crystal & space group & case & method & remark & result \\
\hline
ZrTeSe$_4$ & C2/m & - & LDA & - & calculated minimum direct band gap 0.502 eV \\
Y$_3$Zn$_2$Ga (11$\bar{2}$0) & P$\bar{3}$m1 & 10.0 Å thick & vdW-DF & doubtful: it includes the strain energy of another functional's geometry & surface energy 1.15 J/m² \\